Compound  Symmetry  Functional  Volume per atom [Å^3/atom]
hexagonal TiNbN2  P-6m2, hexagonal  DFT (LDA)  9.9
trigonal MgGa2Te2Br2  P3m1, trigonal  r²SCAN+rVV10  29.1